We ran r2SCAN+U on orthorhombic CrSrKO₄ in Pnma, no. 62 and found that its energy above hull is 6 meV/atom and its density is 3.79 g/cm³.